r²SCAN+rVV10 with HSE06 band edges run on Sr2ZnP2 (#36), O on the P site (O_P), Wyckoff position 4a at (0, 0.44, 0.8), chemical potentials most favourable to the defect finished: formation energy with Fermi level at valence band top (charge +1) = 0.62 eV, formation energy with Fermi level at valence band top (charge -1) = 3.30 eV
r²SCAN with HSE06 band edges run on YWN3 (#15), antisite W on the N sublattice (W_N), 8f site at (0.13, 0.24, 0.15), most favorable growth conditions for the defect (remark: further charges may be stable) finished: formation energy with Fermi level at valence band top (charge +2) = 0.76 eV, formation energy with Fermi level at valence band top (charge +1) = 2.61 eV, formation energy with Fermi level at valence band top (charge 0) = 5.58 eV, formation energy with Fermi level at valence band top (charge -1) = 8.25 eV, formation energy with Fermi level at valence band top (charge -2) = 11.30 eV, formation energy with Fermi level at valence band top (charge -3) = 14.66 eV
r²SCAN+rVV10 with HSE06 band edges run on GaAl3Sb4 (P-43m), interstitial Sb, in the growth that favours it most finished: formation energy with Fermi level at valence band top (charge +3) = 2.71 eV, formation energy with Fermi level at valence band top (charge +2) = 2.92 eV, formation energy with Fermi level at valence band top (charge +1) = 2.62 eV, formation energy with Fermi level at valence band top (charge 0) = 3.32 eV, formation energy with Fermi level at valence band top (charge -1) = 4.05 eV
r²SCAN+rVV10 with HSE06 band edges run on Te2SO7 (#31), Sb on the Te site (Sb_Te), growth conditions giving the lowest defect formation energy (remark: The perfect crystal gains by a distortion that a defect or a carrier set off in another calculation, so it is probably unstable at 0 K, and these numbers are for the undistorted form) finished: formation energy with Fermi level at valence band top (charge +1) = -1.24 eV, formation energy with Fermi level at valence band top (charge -1) = 2.28 eV
r²SCAN with HSE06 band edges run on BaInGaF6 (#156), H at an interstitial site (H_i), growth conditions giving the lowest defect formation energy finished: formation energy with Fermi level at valence band top (charge +1) = 0.01 eV, formation energy with Fermi level at valence band top (charge 0) = 3.12 eV, formation energy with Fermi level at valence band top (charge -1) = 4.48 eV
r²SCAN+rVV10 with HSE06 band edges run on MoS2 (#194), Mo vacancy (V_Mo), growth conditions giving the lowest defect formation energy (remark: The perfect crystal gains by a distortion that a defect or a carrier set off in another calculation, so it is probably unstable at 0 K, and these numbers are for the undistorted form) finished: formation energy with Fermi level at valence band top (charge +1) = 4.61 eV, formation energy with Fermi level at valence band top (charge 0) = 4.51 eV, formation energy with Fermi level at valence band top (charge -1) = 5.27 eV, formation energy with Fermi level at valence band top (charge -2) = 6.54 eV, formation energy with Fermi level at valence band top (charge -3) = 7.96 eV, formation energy with Fermi level at valence band top (charge -4) = 9.14 eV
r²SCAN with HSE06 band edges run on NaSi (#15), Si vacancy (V_Si), 8f site at (0.06, 0.2, 0.69), most favorable growth conditions for the defect finished: formation energy with Fermi level at valence band top (charge +2) = 0.33 eV, formation energy with Fermi level at valence band top (charge +1) = 0.50 eV, formation energy with Fermi level at valence band top (charge 0) = 1.12 eV, formation energy with Fermi level at valence band top (charge -1) = 2.58 eV, formation energy with Fermi level at valence band top (charge -2) = 4.33 eV
r²SCAN with HSE06 band edges run on wolframite-type ZnWO4, Sm on the Zn site (Sm_Zn), growth conditions giving the lowest defect formation energy (remark: further charges may be stable) finished: formation energy with Fermi level at valence band top (charge +1) = -2.53 eV, formation energy with Fermi level at valence band top (charge 0) = 1.38 eV
r²SCAN+rVV10 with HSE06 band edges run on Sb2S3 (#12), O on the S site (O_S), Wyckoff position 4i (0.29, 0, 0.37), at the chemical potential limit that most favours the defect (remark: further charges may be stable) finished: formation energy with Fermi level at valence band top (charge +2) = 1.29 eV, formation energy with Fermi level at valence band top (charge 0) = 0.68 eV, formation energy with Fermi level at valence band top (charge -2) = 3.32 eV
r²SCAN with HSE06 band edges run on BaAg2MgV2O8 (#147), Ag vacancy (Vac_Ag), atomic chemical potentials pinned by the products of host decomposition (remark: further charges may be stable) finished: formation energy with Fermi level at valence band top (charge +1) = 2.17 eV, formation energy with Fermi level at valence band top (charge 0) = 1.21 eV, formation energy with Fermi level at valence band top (charge -1) = 2.14 eV
r²SCAN with HSE06 band edges run on rutile TiO2, F at an interstitial site (F_i), growth conditions giving the lowest defect formation energy finished: formation energy with Fermi level at valence band top (charge -1) = 4.83 eV
r²SCAN with HSE06 band edges run on Cu2ZnSiTeS3 (#8), N on the Te site (N_Te), growth conditions giving the lowest defect formation energy finished: formation energy with Fermi level at valence band top (charge 0) = 3.18 eV, formation energy with Fermi level at valence band top (charge -1) = 3.29 eV